[r2SCAN+rVV10] NaYTe2 (R-3m): mn* parallel to the (001) plane = 0.42 m_0, electron effective mass me* along the c direction = 0.64 m_0
[r2SCAN + spin-orbit coupling] barium cadmium tantalate (P-3m1, trigonal), electrons: largest ratio of power factor to scattering time at 300 K with a thermopower of at least 100 μV/K in magnitude = 6.1 ×10¹⁰ W/(m K² s)
[PET-OMat-S (machine-learned potential)] Rb2Ag2HfS4 (C222, orthorhombic): ΔEf = -1.06 eV per atom
[r²SCAN] PdCu2Au9 (P4/mmm): V/N = 16.4 A^3/atom